LuI2Br [C2]; r²SCAN+rVV10; electron DOS mass: 0.90 mₑ; m*e along the lightest axis: 0.56 mₑ; maximum directional electron effective mass: 2.08 mₑ; CB to CB+1 separation ΔE at the CBM k-point: 0.59 eV; density of states effective mass of holes mdh: 1.62 mₑ; minimum eigenvalue of the hole effective-mass tensor: 0.61 mₑ
Mn2BC2 [I4/mmm]; r2SCAN; formation enthalpy: 0.2 eV atom⁻¹
RuRh [P4/mmm]; r2SCAN (remark: doubtful); mixing energy relative to Rh and Ru in the Fm-3m structure: -2.309 meV/atom
Li2AlCrO4 [R-3m], double counting: following, kelvin: 600; PBEsol+DMFT at 600 K; relative DMFT spectral weight of the magnetic ions at the poorer gap edge (taken as 0 for no gap or a gap set by a wide band): 80 %
Ba4Mo9S22 [P-1]; r2SCAN; crystallographic density Dx: 4.53 g/cm³; formation energy with respect to competing phases: 48 meV/atom; cohesive energy of the solid: 4.80 eV atom⁻¹
Li8HfO6 [R-3]; r²SCAN, averaged at 300 K; average effective mass of holes: 2.65 mₑ
Si: the Si(001) surface with 1 B and 1 C added, structure 9dd820; r2SCAN; energy difference ΔE with respect to the starting configuration: -0.37 eV
Li2PtP [R-3m]; phonons alone in r²SCAN, at 300 K; electronic mean free path ℓ at T = 300 K calculated with r²SCAN: 6.2 nm
LaTe2 [P21/c]; r²SCAN+rVV10; crystallographic density Dx: 6.81 g/cm³; formation energy with respect to competing phases: -11 meV/atom; cohesive energy of the solid: 4.72 eV atom⁻¹; electronic DOS g(EF): 0.06 per eV per atom; vs measured: LaTe2 (Fe2As structure, P4/nmm): density = 6.82 g/cm³
Li2PdAu [Fm-3m]; r2SCAN; crystallographic density Dx: 9.70 g/cm³; formation energy with respect to competing phases: 11 meV/atom; cohesive energy of the solid: 3.16 eV atom⁻¹; electronic DOS g(EF): 0.22 per eV per atom
Ba2AsI [R-3m]; strained cells' levels (r²SCAN, without spin-orbit coupling); deformation potential constant E1 for electrons: 3.4 eV
Mn2FeO3 [C2/c], start: HSE06; G0W0@HSE06; HSE06+G0W0 band gap: 2.56 eV; spin-conserving Eg^dir (G0W0/HSE06): 2.58 eV; splitting between majority- and minority-spin conduction band edges in HSE06-based G0W0: 0.00 eV; exchange splitting of the valence band maximum from G0W0 on top of HSE06: 0.00 eV